First-principles data

We ran r²SCAN+rVV10 on NaPbCl3 [Cmcm] and found that its electron effective mass for density of states calculations is 0.82 m_0, its N_c at 300 K is 1.8e+19 cm^-3, its spacing of the two lowest CBs is 0.22 eV, its hole effective mass is 1.0 m_0, its DOS effective mass m*_DOS (holes) is 1.5 m_0 and its effective density of states at the valence band edge at 300 K is 4.6e+19 cm^-3.
When ordered Mg0.5Cd0.5Br2 [R-3m] is calculated with r²SCAN+rVV10, the number of electrons in occupied 4d states per Cd atom is 10, the occupied Cd 4d band center relative to the valence band maximum is -7.00 eV, the number of electrons in occupied 4p states per Br atom is 5.6 and the occupied Br 4p band center relative to the valence band maximum is -1.53 eV.
When BPH5Br [Cmc21] is calculated with rev-vdW-DF2, the lowest photon energy hν with α ≥ 10 μm⁻¹ is 5.019 eV, the 589 nm reflectivity is 9.336 %, the real refractive index (589 nm) is 1.880, the k at 589 nm is 0.000, the real refractive index (193 nm) is 2.560 and the k at 193 nm is 0.422.
When BaMnSnF6 [P3] is calculated with r²SCAN+U, the energy above hull (E_hull) is 53 meV atom⁻¹, the volumetric mass density is 5.05 g cm⁻³ and the E_form (SOC) is -3.162 eV/atom.
When a Cl-for-O substitution (Cl_O) in Bi2P4O13 [C2/c] (8f site at (0.11, 0.49, 0.39)) is calculated with HSE06 hybrid DFT (remark: further charges may be stable), the E(+1/-1) - E_VBM is 3.81 eV and the E_CBM - E(+1/-1) is 2.53 eV.
We ran r2SCAN meta-GGA on ZrCu2 [I4/mmm] and found that its σ_abs/V for a small spherical nanoparticle in water at λ = 400–700 nm is 15 μm²/μm³ and its σ_abs/V for a small spherical nanoparticle in water at λ = 700–1350 nm is 4.1 μm²/μm³.
When Sc3CSb [Pm-3m] is calculated with r2SCAN meta-GGA, the EFG V_zz (Sc) is -12.0 ×10²¹ V/m², the asymmetry parameter of the electric field gradient at Sc is 0.00, the abs(C_Q) for Sc is 63.7 MHz, the frequency of the uppermost Sc NQR line is 13.7 MHz, the EFG V_zz (C) is 0.00 ×10²¹ V/m² and the EFG V_zz (Sb) is 0.00 ×10²¹ V/m².
We ran SevenNet-l3i5 (machine-learned potential) on PtCd4 [Ccce] (remark: doubtful) and found that its mean atomic volume is 25 Å3/atom.
When Ba3SrMo4O16 [P1] is calculated with r2SCAN meta-GGA, the stiffness coefficient c45 is 4.0 GPa, the stiffness coefficient c46 is -1.6 GPa and the stiffness coefficient c56 is -2.6 GPa.
We ran r2SCAN meta-GGA on the (10-10) surface plane of TiPtAl [P63/mmc] (outermost layer PtAl, subsurface 2 Ti) and found that its μ_loc (topmost Ti atoms) is 0.46 μB.
When ZrPtPdZn [I-4m2] is calculated with PET-OMat-S (machine-learned potential), the lowest zone-centre optic mode frequency (negative when imaginary) is 99.67 cm⁻¹.
We ran r2SCAN meta-GGA on AgPu2O8 [C2/m] and found that its modulus of the Ag atomic spin moment with SO coupling is 0.35 μB and its modulus of the Pu atomic spin moment with SO coupling is 0.96 μB.
We ran r²SCAN+rVV10 on I4/mcm SrS2(100)/Fd-3m Si(100), fit 2 and found that its separation work is 1.35 J/m^2, its shortest nearest-neighbour distance across the interface is 2.08 Å and its interface dipole Δ is -0.754 eV.
When YSeI [Pmmn] is calculated with r²SCAN+rVV10, the electron effective mass along a is 0.62 m_0, the electron effective mass along [010] is 1.4 m_0 and the effective mass of electrons along the crystallographic c axis is 1.6 m_0.
When PtAuB2 [F222] is calculated with MACE-MPA-0 (machine-learned potential) (remark: doubtful: the cell and its end members may not have kept one structure), the energy of mixing ΔE_mix (reference states: PtB and AuB, both in space group I4/mmm) is 28.19 meV atom⁻¹.
When RbAg2AuSe2 [Pnnm] is calculated with r²SCAN+rVV10, the EFG V_zz (Se) is -24.3 ×10²¹ V/m² and the asymmetry parameter of the electric field gradient at Se is 0.90.